First-principles data

[r2SCAN+U] CaFeO2 [P-421m, #113], neutral Fe vacancy: change of the net moment by a vacancy = 2 μB
[DFT (r2SCAN)] Ti5Ni4P4 [I4/m, #87]: unscreened plasma energy of free electrons = 2.82 eV, least unscreened plasma energy over polarisations = 2.59 eV, lowest plasmon = 20.26 eV, sunlight absorbed by an opaque piece = 45 %, daylight through a 10 nm film = 28 %, width of hyperbolic range = 0.00 eV
[DFT (r2SCAN)] L21 LaCu2In: vibrational free energy (50 K) = 16 meV/atom, vibrational free energy (100 K) = 8 meV/atom, vibrational free energy (200 K) = -23 meV/atom, vibrational free energy (298 K) = -65 meV/atom, vibrational free energy (600 K) = -241 meV/atom, vibrational free energy (1000 K) = -535 meV/atom
[r2SCAN+rVV10] CsCmSe2 [R-3m, #166]: distance to the next valence band of its spin = 0.02 eV
[hybrid DFT (HSE06)] SiN1.333 glass, Ru interstitial, mean over sites (remark: this method failed its lab check in oxides; a learned potential made the glass; often metastable): transition level above valence band (+3/+2) = -0.10 eV, transition level below conduction band (+3/+2) = 4.31 eV
[r2SCAN+rVV10 shifted to the HSE06 gap] Rb2K2SI2 [I4/mmm]: refractive index at 589 nm (across c) = 1.74, refractive index at 589 nm (along c) = 1.77
[DFT (r2SCAN)] briartite (Cu2FeGeS4): formation energy = -0.5 eV/atom
[r2SCAN with spin–orbit coupling] LaYO2Te [I4mm]: undoped conductivity over relaxation time (a, 900 K) = 0.00022 ×10¹⁸ per Ω m s, undoped conductivity over relaxation time (c, 900 K) = 1.7e-05 ×10¹⁸ per Ω m s
[DFT (r2SCAN)] La2MgFe2 [Cmmm, #65]: resistivity times mean free path along worst axis = 29.5 ×10⁻¹⁶ Ω m², spin polarisation of current = 22 %
[HSE06 with r2SCAN's spin-orbit shift] 1L-PtSeTe/1L-HfSeS (remark: unreliable, as it has next to no gap): calculated lower sheet's gap = 1.41 eV, calculated upper sheet's gap = 1.13 eV
[r2SCAN shifted to the HSE06 gap] Cu2MnGeTe2S2 [C2, #5]: calculated onset above band gap = 0.03 eV, onset of direct absorption at 10 per μm = 1.72 eV, direct absorption at 589 nm = 18 per μm, efficiency of an ideal solar cell 0.5 μm thick by direct absorption = 32.1 %
[r2SCAN+U] Sr2SnVO6 [P21/c, #14], (001) slab, outermost layer 2 O, subsurface SnV, from the bulk band edges: surface ionization energy = 4.9 eV
[DFT (r2SCAN)] seligmannite (PbCuAsS3): electrons per atom (filled shells, Pb 6s) = 1.9, band centre from the valence band top (filled shells, Pb 6s) = -7.74 eV, electrons per atom (filled shells, Pb 6p) = 1.5, electrons per atom (filled shells, Cu 3d) = 9.7, band centre from the valence band top (filled shells, Cu 3d) = -1.90 eV, electrons per atom (filled shells, As 4s) = 1.8
[DFT (r2SCAN)] PtSnS [Pca21, #29], at 300 K: lattice thermal conductivity within one 100 nm grain (a) = 6.5 W/(m K), lattice thermal conductivity within one 100 nm grain (b) = 5.2 W/(m K), lattice thermal conductivity within one 100 nm grain (c) = 7.7 W/(m K)
[DFT (r2SCAN)] YbIn2 [P63/mmc, #194]: resistivity at 300 K = 20 μΩ cm
[DFT (r2SCAN)] CaAu4ZnAl2 [R-3m, #166]: formation energy = -0.5 eV/atom
[DFT (r2SCAN)] spinel zinc indate [Fd-3m, #227]: elongation of the equilibrium shape = 1, flatness of the equilibrium shape = 1, mean surface energy of the equilibrium shape = 1.27 J/m², formation energy of a 5 nm particle = -1.629 eV per atom, sphericity of the equilibrium shape = 0.946
[r2SCAN+rVV10 shifted to the HSE06 gap] K3La3US8 [R-3m, #166]: calculated onset above band gap = 0.09 eV, onset of direct absorption at 10 per μm = 4.67 eV, direct absorption at 589 nm = 0.00 per μm, efficiency of an ideal solar cell 0.5 μm thick by direct absorption = 8.6 %
[DFT (r2SCAN)] CaCl2-type platinic oxide, O 1s core level, reference: IrO2, in space group 136: binding energy from the valence band top = 529.74 eV, binding energy shift = -0.26 eV, initial state part of the shift = -0.71 eV, screening part of the shift = 0.45 eV
[r2SCAN+rVV10 shifted to the HSE06 gap] KNa2LiBr4 [Cmcm, #63]: refractive index at long wavelengths = 1.67, electronic permittivity = 2.80, refractive index at 589 nm = 1.70, birefringence at long wavelengths = 0.002, birefringence at 589 nm = 0.001, Abbe number = 38
[DFT (r2SCAN)] Zr3Rh2Si4 [C2/m, #12]: reflectance (450 nm) = 47 %, reflectance (550 nm) = 50 %, reflectance (633 nm) = 55 %, reflectance (650 nm) = 55 %
[PET-OMAD-S (machine-learned potential)] Ga6P5As [C2, #5]: formation energy = -0.4 eV/atom
[DFT (r2SCAN)] YNb2N4 [Cmcm, #63]: resistivity times mean free path along worst axis = 99.0 ×10⁻¹⁶ Ω m²
[r2SCAN with HSE06 band edges] TiSi on Si(110), with segregated La (remark: this method failed its lab check): electron barrier = 0.40 eV, hole barrier = 0.72 eV
[DFT (r2SCAN)] beta-gallium sesquiselenide, (010) slab, outermost layer half a layer of Ga2Se2, subsurface GaSe, from the bulk band edges: surface electron affinity = 4.6 eV
[DFT (r2SCAN)] Zr8C3N2 [C2/m, #12], (221) slab, outermost layer Zr8C3N2, subsurface Zr8C3N2: work function = 3.4 eV
[DFT (r2SCAN)] Lu3RuO7 [Amm2, #38]: mean phonon frequency (Lu) = 126 cm-1, mean phonon frequency (Ru) = 276 cm-1, mean phonon frequency (O) = 428 cm-1
[PET-OMat-S (machine-learned potential)] CsMg2Cd2As3 [P4mm, #99]: volume = 28 Å³/atom
[DFT (r2SCAN)] Sc2Pd3Cu2 [C2/m, #12]: quadrupole coupling size (Cu) = 7.09 MHz, highest NQR line (Cu) = 3.71 MHz
[DFT (r2SCAN)] SrZn2WN4 [I-42m, #121], at 600 K: lattice thermal conductivity = 3.5 W/(m K), isotopically pure lattice thermal conductivity = 3.5 W/(m K), lattice thermal conductivity in 100 nm grains = 2.8 W/(m K), lattice thermal diffusivity = 1.2 mm²/s, isochoric heat capacity = 2.83 MJ/(m³ K), heat capacity weighted anharmonic linewidth percent of frequency = 6.0
[DFT (r2SCAN)] Ca2PdAu [P4/mmm, #123]: calculated band gap with spin-orbit coupling = 0.00 eV
[r2SCAN+rVV10] KInSiSe3 [P-1]: electrons per atom (filled shells, Se 4p) = 4.6, band centre from the valence band top (filled shells, Se 4p) = -2.97 eV